- half-Heusler NbIrGe in F-43m: DFT (r2SCAN) (remark: signs depend on the cell's orientation) Pockels tensor component r41 -1.71 pm/V
- 3R-molybdenum(IV) selenide: r2SCAN and r2SCAN+rVV10 (remark: signs depend on the cell's orientation) Pockels tensor component r33 1.70 pm/V, Pockels tensor component r51 0.14 pm/V, Pockels tensor component r22 0.08 pm/V, Pockels tensor component r13 0.06 pm/V
- monoclinic InSbSe in Pm: r2SCAN and r2SCAN+rVV10 (remark: signs depend on the cell's orientation) Pockels tensor component r33 -3.28 pm/V, Pockels tensor component r11 2.50 pm/V, Pockels tensor component r62 -1.42 pm/V, Pockels tensor component r53 -0.99 pm/V, Pockels tensor component r21 -0.97 pm/V, Pockels tensor component r13 -0.96 pm/V
- monoclinic Ag2Ga2TeSe3 in C2: r2SCAN and r2SCAN+rVV10 (remark: signs depend on the cell's orientation) Pockels tensor component r32 -4.08 pm/V, Pockels tensor component r43 -4.00 pm/V, Pockels tensor component r63 -3.17 pm/V, Pockels tensor component r52 -3.07 pm/V, Pockels tensor component r41 -2.83 pm/V, Pockels tensor component r12 2.82 pm/V
- monoclinic MgCdTeSe in Cc: r2SCAN and r2SCAN+rVV10 (remark: signs depend on the cell's orientation) Pockels tensor component r31 0.17 pm/V, Pockels tensor component r62 0.13 pm/V, Pockels tensor component r21 -0.05 pm/V, Pockels tensor component r33 0.05 pm/V
- triclinic Ag2AlSbS4 in P1: DFT (r2SCAN) (remark: signs depend on the cell's orientation) Pockels tensor component r42 -3.19 pm/V, Pockels tensor component r41 -3.17 pm/V, Pockels tensor component r22 -2.47 pm/V, Pockels tensor component r33 -2.37 pm/V, Pockels tensor component r43 -2.03 pm/V, Pockels tensor component r61 1.65 pm/V
- orthorhombic Ba2LaInS5 in Cmc21: r2SCAN and r2SCAN+rVV10 (remark: signs depend on the cell's orientation) Pockels tensor component r23 -1.83 pm/V, Pockels tensor component r51 1.72 pm/V, Pockels tensor component r13 1.48 pm/V, Pockels tensor component r33 -0.94 pm/V, Pockels tensor component r42 -0.47 pm/V
- 10H-zinc(II) sulfide: DFT (r2SCAN) (remark: signs depend on the cell's orientation) Pockels tensor component r33 -2.08 pm/V, Pockels tensor component r51 1.01 pm/V, Pockels tensor component r13 1.01 pm/V
- tetragonal BeGeAs2 in I-42d: DFT (r2SCAN) (remark: signs depend on the cell's orientation) Pockels tensor component r63 -1.47 pm/V, Pockels tensor component r41 -1.32 pm/V
- B4C in Cm: DFT (r2SCAN) (remark: signs depend on the cell's orientation) Pockels tensor component r53 -0.07 pm/V, Pockels tensor component r21 -0.05 pm/V, Pockels tensor component r31 0.02 pm/V, Pockels tensor component r51 0.00 pm/V
- monoclinic Bi7O5F11 in C2: DFT (r2SCAN) (remark: signs depend on the cell's orientation) Pockels tensor component r22 0.24 pm/V, Pockels tensor component r41 -0.02 pm/V
- monoclinic AgAlSeS in Cc: DFT (r2SCAN) (remark: signs depend on the cell's orientation) Pockels tensor component r62 0.09 pm/V, Pockels tensor component r33 0.08 pm/V, Pockels tensor component r11 0.06 pm/V, Pockels tensor component r21 -0.05 pm/V
- triclinic Ge3(PO4)F3 in P1: DFT (r2SCAN) (remark: signs depend on the cell's orientation) Pockels tensor component r43 1.80 pm/V, Pockels tensor component r23 -1.72 pm/V, Pockels tensor component r33 1.72 pm/V, Pockels tensor component r51 1.53 pm/V, Pockels tensor component r63 1.38 pm/V, Pockels tensor component r21 0.68 pm/V
- rhombohedral ZnGa4As4S in R3m: DFT (r2SCAN) (remark: signs depend on the cell's orientation) Pockels tensor component r33 2.59 pm/V, Pockels tensor component r22 -2.00 pm/V, Pockels tensor component r51 -1.33 pm/V, Pockels tensor component r13 -1.31 pm/V
- trigonal PbBAsO5 in P31: DFT (r2SCAN) (remark: signs depend on the cell's orientation) Pockels tensor component r33 -1.55 pm/V, Pockels tensor component r22 0.83 pm/V, Pockels tensor component r11 -0.65 pm/V, Pockels tensor component r41 0.30 pm/V, Pockels tensor component r51 0.21 pm/V, Pockels tensor component r13 -0.06 pm/V
- monoclinic InAlTe3 in Cc: r2SCAN and r2SCAN+rVV10 (remark: signs depend on the cell's orientation) Pockels tensor component r13 -3.62 pm/V, Pockels tensor component r51 -2.87 pm/V, Pockels tensor component r31 0.23 pm/V, Pockels tensor component r53 0.03 pm/V
- triclinic Lu3Y5O12 in P1: DFT (r2SCAN) (remark: signs depend on the cell's orientation) Pockels tensor component r32 0.16 pm/V, Pockels tensor component r11 -0.12 pm/V, Pockels tensor component r43 0.08 pm/V, Pockels tensor component r13 -0.08 pm/V, Pockels tensor component r31 0.07 pm/V, Pockels tensor component r62 0.06 pm/V
- cubic potassium thioarsenite (K3AsS3) in P213: r2SCAN and r2SCAN+rVV10 (remark: signs depend on the cell's orientation) Pockels tensor component r41 0.52 pm/V
- orthorhombic AgGaTeSe in I212121: r2SCAN and r2SCAN+rVV10 (remark: signs depend on the cell's orientation) Pockels tensor component r41 -5.09 pm/V, Pockels tensor component r52 -4.93 pm/V, Pockels tensor component r63 -4.41 pm/V
- orthorhombic CdSiN2 in Pna21: DFT (r2SCAN) (remark: signs depend on the cell's orientation) Pockels tensor component r13 -0.50 pm/V, Pockels tensor component r42 0.48 pm/V, Pockels tensor component r33 -0.42 pm/V, Pockels tensor component r51 -0.24 pm/V, Pockels tensor component r23 0.19 pm/V
- tetragonal zinc titanium nitride (ZnTiN2) in I-42d: DFT (r2SCAN) (remark: signs depend on the cell's orientation) Pockels tensor component r63 -5.81 pm/V, Pockels tensor component r41 -4.96 pm/V
- Cu2GaBS4 in I-4: DFT (r2SCAN) (remark: signs depend on the cell's orientation) Pockels tensor component r51 1.55 pm/V, Pockels tensor component r13 1.42 pm/V, Pockels tensor component r41 1.23 pm/V, Pockels tensor component r63 0.58 pm/V
- rhombohedral tin niobate (SnNb2O6) in R3m: DFT (r2SCAN) (remark: signs depend on the cell's orientation) Pockels tensor component r51 -28.6 pm/V, Pockels tensor component r33 -20.2 pm/V, Pockels tensor component r22 5.70 pm/V, Pockels tensor component r13 -4.97 pm/V
- orthorhombic C11H10Cl2N4OZn in Fdd2: r2SCAN and r2SCAN+rVV10 (remark: signs depend on the cell's orientation) Pockels tensor component r33 3.64 pm/V, Pockels tensor component r13 2.45 pm/V, Pockels tensor component r51 2.24 pm/V, Pockels tensor component r23 -0.65 pm/V, Pockels tensor component r42 -0.30 pm/V